When LiCdInSe3 (Cm, #8) is calculated with DFT-PBEsol, the calculated smallest direct gap is 1.048 eV.
We ran r2SCANh on CdAl2GeN4 (I-42m, #121) and found that its calculated smallest direct gap is 3.320 eV.
When InSb3Al4N8 (R3m) (on the lattice of InGa3Al4N8) is calculated with DFT-r2SCAN (remark: doubtful: the gap is so narrow that the bands may be crossed or inverted), the calculated smallest direct gap is 0.093 eV.
When iridarsenite (iridium diarsenide) is calculated with mBJ, the calculated smallest direct gap is 1.203 eV.